{"formula": "Rb2SiI6", "sg": "Fm-3m", "xc": "r2SCAN+rVV10", "net magnetic moment [μB/atom]": 0.00}
{"formula": "ErCo2B2", "sg": "Fddd", "xc": "GGA-PBE", "remark": "4f moments left out", "net magnetic moment [μB/atom]": 0.00}